Calculated properties

Cd4ZnS5 (cadmium zinc sulfide) (space group R3m, #160)
functional: DFT (r2SCAN)
largest Pockels coefficient: 3.69 pm/V
largest n3r: 48.4 pm/V
largest n3r over the permittivity along the field: 5.43 pm/V

Hf-Ru-Sn compound Hf3Ru4Sn (space group Pmmm, #47)
functional: DFT (r2SCAN)
interband ε2 (0.5 eV): 31
interband ε2 (0.75 eV): 27
interband ε2 (1 eV): 22
interband ε2 (1.25 eV): 24
interband ε2 (1.5 eV): 26
interband ε2 (2 eV): 19

La2NiSi (lanthanum nickel silicide) (space group P2_1/m, #11)
functional: DFT (r2SCAN)
elastic constant (C11): 64.2 GPa
elastic constant (C12): 24.8 GPa
elastic constant (C13): 41.1 GPa
elastic constant (C22): 108 GPa
elastic constant (C23): 33.5 GPa
elastic constant (C33): 72.7 GPa

NbV2Se6 (niobium vanadium selenide) (space group P-31m, #162)
functional: r2SCAN+rVV10
density: 5.76 g/cm³
energy above competing phases: 30 meV/atom
cohesive energy: 4.52 eV/atom
states at Fermi level: 0.38 per eV per atom